| compound | space group | case | theory | result | measured |
|---|---|---|---|---|---|
| K₂Sn₂CS | #156 | - | DFT-PBE | V/N 25.7 Å³/atom | - |
| InAlN2 | R-3m | +3.38% shear strain between [1-100] and [0001] | LDA (VWN) | computed smallest direct gap 1.886 eV | Al0.5In0.5N (alloy, wurtzite, P63mc): optical gap = 2.56 eV (film, sputtered on sapphire, degenerate n-type 10^20-10^21 cm-3, Burstein-Moss shifted) |
| Cs₂Cu₃Se₃ | #8 | - | r2SCAN+rVV10, from the optical spectrum | conduction-electron plasma energy 2.11 eV | - |
| SnCl₃ | #159 | - | r2SCAN+rVV10 | formation energy from the elements -1.20 eV atom⁻¹ | - |